Compound & Space group & Case & Theory & Os isomer shift relative to a ¹⁸⁹Ir source [mm/s] \\
\hline
triclinic Y6OsI10 & P-1 & 189Os Mössbauer spectrum & r2SCAN+rVV10 & -2.86 \\